First-principles data

Calculations on Au(111) on a TbPO4(110) substrate with r2SCAN+rVV10 with HSE06 band edges (remark: this method failed a lab check: a barrier's change between two metals on one substrate; 4f levels left out) yield an n-type SBH of 3.97 eV and a p-type SBH of 3.94 eV.
Calculations on the Au/diamond(110) metal-semiconductor junction with r2SCAN with HSE06 band edges (remark: this method failed its lab check) yield an n-type SBH of 3.71 eV and a p-type SBH of 1.58 eV. In the lab, Au on C (diamond) shows a Schottky barrier for holes of 1.7 eV (single crystal, (100) face, synthetic B-doped, chemically cleaned surface, C-V).
With r2SCAN+rVV10 with HSE06 band edges, we obtain for TaN(10-11) [P-6m2] on a BaSe3(100) substrate, lattice match 4 (remark: this method failed a lab check: a barrier's change between two metals on one substrate) an n-type SBH of 1.45 eV and a p-type SBH of 0.412 eV.
With r2SCAN+rVV10 with HSE06 band edges, we obtain for Ti3B4(001) on a BaPdS2(110) substrate (remark: this method failed a lab check: a barrier's change between two metals on one substrate) an n-type SBH of -0.14 eV and a p-type SBH of 1.34 eV.
Calculations on Ti2AlN(0001) on a BaHI(001) substrate with r2SCAN+rVV10 with HSE06 band edges (remark: this method failed a lab check: a barrier's change between two metals on one substrate) yield an n-type SBH of 0.87 eV and a p-type SBH of 2.62 eV.
Calculations on the Pd(111)/brookite-structured TiO2(001) interface with r2SCAN+rVV10 with HSE06 band edges yield an n-type SBH of 1.17 eV. Experiment gives Pd on TiO2 a Schottky barrier for electrons of 0.67 eV (initial value in air, before hydrogen exposure).
With r2SCAN with HSE06 band edges, we obtain for the Ti5Ge3/ZnTe(110) metal-semiconductor junction (remark: this method failed a lab check: a barrier's change between two contacts on one III–V crystal; this method failed a lab check: a barrier's change between two nitrides or other such compounds on Si or Ge) an n-type SBH of 0.86 eV and a p-type SBH of 1.10 eV.
With r2SCAN with HSE06 band edges, we obtain for Sc on GaN(000-1) (remark: this method failed its lab check) an n-type SBH of 0.91 eV and a p-type SBH of 2.25 eV.